Simulation summary

crystal	symmetry	method	remark	convex hull distance ΔE_hull [meV per atom]	theoretical density [g/cm³]
Tb2SmLi3S6	#12	r2SCAN	4f levels left out	1	4.51